r2SCAN, with independent particles predicts that ordered MgSe₀.₂S₀.₈ [I4/mmm] (gap: own, wavelength: 2000, height: 400) has a highest principal refractive index at 2000 nm of 2.31.